- CH3N3O2S (P-1): HSE06+BSE binding energy of the lowest direct exciton 3.940 eV, energy of the lowest bright exciton 4.337 eV
- KClF₂ (R3̄m, no. 166): HSE06+BSE binding energy of the lowest direct exciton 4.782 eV, energy of the lowest bright exciton 4.553 eV
- Y₂VPO₈ (I4̄m2, no. 119): G0W0+BSE binding energy of the lowest direct exciton 1.270 eV, energy of the lowest bright exciton 4.830 eV, refractive index at 589 nm with excitons 1.871
- B-type scandium oxide (C2/m, no. 12): G0W0+BSE binding energy of the lowest direct exciton 0.670 eV, energy of the lowest bright exciton 5.268 eV, refractive index at 589 nm with excitons 2.169; vs observed: Sc2O3 (Ia-3): refractive index = 1.88 (at 550 nm)
- Ba₂MgS₂Cl₂ (I4/mmm, no. 139): HSE06+BSE binding energy of the lowest direct exciton 0.646 eV, refractive index at 589 nm with excitons 2.146
- yavapaiite-type BaGeP2O8 (C2/m): HSE06+BSE binding energy of the lowest direct exciton 1.218 eV, refractive index at 589 nm with excitons 1.744
- thorium nitride fluoride (ThNF) (R3̄m, no. 166), +1.5% isotropic strain within the (0001) plane: HSE06+BSE (remark: doubtful) binding energy of the lowest direct exciton 0.531 eV, refractive index at 589 nm with excitons 2.346
- strontium carbide-II (C2/c, no. 15): HSE06+BSE binding energy of the lowest direct exciton 0.714 eV, refractive index at 589 nm with excitons 2.010
- lanthanum vanadate (LaVO₄) (I4₁/a, no. 88), initial space group I41/a: HSE06+BSE (remark: doubtful) binding energy of the lowest direct exciton 1.244 eV, energy of the lowest bright exciton 3.827 eV, refractive index at 589 nm with excitons 2.260
- ThZrTiO₆ (Cm, no. 8), +0.8% uniaxial deformation along [100]: HSE06+BSE (remark: doubtful) binding energy of the lowest direct exciton 0.902 eV, energy of the lowest bright exciton 4.228 eV, refractive index at 589 nm with excitons 2.216
- ordered Mg₂Sn₀.₅Si₀.₅O₄ (P3m1, no. 156), -1% uniaxial deformation along [11̄00]: HSE06+BSE binding energy of the lowest direct exciton 0.772 eV, refractive index at 589 nm with excitons 1.856